Computed values

[rev-vdW-DF2] SiI4 (Pa-3): volume of the unit cell (40 atoms) = 1650 Å³
[r2SCAN+rVV10] GaCu (P6₃/mmc, no. 194): unit cell volume = 53.48 Å³, number of formula units Z = 2, volume per atom = 13.37 Å³